Simulation summary

NiSO4 (space group Cmcm) was studied in r2SCAN, with a whole hole, where its cross-section at the first peak of the O K edge with a whole hole equals 2.002 Mb, its first peak of the O K edge with a whole hole equals 536.31 eV, its first inflection of the O K edge with a whole hole equals 534.6 eV and its tallest peak of the O K edge with a whole hole equals 536.3 eV.